According to r²SCAN+rVV10, ZnCO₃·5H₂O [P1̄] has a net moment per formula unit of 0.00 μB.
According to r2SCAN, Zr₆Cu₁₆Al₇ [Fm3̄m] has a net magnetic moment of 0.00 μB per formula unit.
At the r2SCAN level, KGeON [Pca2₁] shows a total magnetic moment per formula unit of 0.00 μB.
According to r2SCAN, Zr₃Nb₂Ga₃ [P6₃/mcm] has a magnetic moment per formula unit of 0.00 μB.
At the PBE+D3(BJ) level, W₃ReS₆Se₂ [P3m1] shows a magnetic moment per formula unit of 0.47 μB.
At the r2SCAN level, thallous iodate [R3m] shows a total spin moment of 0.00 μB/formula unit.
At the r2SCAN level, GdAlO₂ [P2₁/m] shows a net moment of 0.00 μB/formula unit.
At the PBEsol level, FeCoPdNi [Pmmm] (remark: another spin order may be lower) shows a magnetic moment of 5.51 μB per formula unit.
According to N12, FeZn₅ [R32] (remark: not the ground state) has a net moment m per formula unit of 1.19 Bohr magnetons.
According to r2SCAN, Sc2Pt3Zn [P4/nmm] has a magnetic moment of 0.00 μB/formula unit.
At the PBEsol level, LiMgIr [P6₃/mmc] shows a net moment of 0.00 μB/formula unit.
At the r²SCAN+rVV10 level, calcium dibromide [P3̄m1] shows a magnetic moment per formula unit of 0.00 μB.
According to r²SCAN+rVV10, Cu₆InP₃ [P4/mmm] has a magnetic moment of 0.00 μB per formula unit.
According to HSEsol, Cs₂CaI₂Br₂ [I4/mmm] has a net magnetic moment of 0.00 μB/formula unit.
At the r2SCAN level, Cu₃TaTe₂S₂ [Cmm2] shows a magnetic moment of 0.00 μB per formula unit.
At the r2SCAN level, defect chalcopyrite zinc gallium sulfide shows a total magnetic moment of 0.00 μB/formula unit.
At the r2SCAN level, YPd6O8 [Fm-3m] (remark: the magnetic order is undecided) shows a net moment per formula unit of 0.74 μB.
At the HSE06 level, HfFeAg₄ [F4̄3m] (remark: another spin order may be lower) shows a total magnetic moment of 1.84 μB per formula unit.
At the r2SCAN level, chalcopyrite copper iron diselenide shows a net moment of 0.00 μB/formula unit.
According to r²SCAN+rVV10, Ag₂La₂MgTe₅ [R3m] has a magnetic moment per formula unit of 0.00 μB.
According to r²SCAN+U, Li₃Ni₂F₉ [P1] has a net moment of 2.00 μB/formula unit.
At the r2SCAN level, YWN₂ [P1̄] shows a magnetic moment of 0.00 μB/formula unit.
According to r2SCAN, Ga₂GeTe [I4̄2d] has a net moment m per formula unit of 0.00 Bohr magnetons.
At the r2SCAN level, CsCl-type ScCd shows a net magnetic moment of 0.00 μB per formula unit.